First-principles data

* CdSnS2 [No. 12]: CHGNet 0.3.0 (machine-learned potential) cell volume 366.4 Å³, number of atoms in the cell 16